DFT results

Q: What does Eliashberg theory (on r2SCAN's linear response, with PBEsol's spin-orbit correction) give for Pt3Cu2ZnH2 (P4/mmm) (spin-orbit: if heavy)?
A: The isotropic Eliashberg Tc (r2SCAN, SOC-corrected where applicable) is 2.7 K, the Tc (anisotropic Eliashberg, r2SCAN, any SOC correction included) is 7.3 K, the electron-phonon coupling constant is 0.54, the ω_log is 27.8 meV, the Sommerfeld coefficient γ (r2SCAN, SOC-corrected where applicable) is 6.53 mJ/(mol K²) and the clean-limit London penetration depth (r2SCAN, with any spin-orbit correction) is 40 nm.

Q: What does isotropic Eliashberg theory in r2SCAN give for V3GaC2 (P6_3/mmc)?
A: The isotropic Eliashberg Tc (r2SCAN, SOC-corrected where applicable) is 0.2 K.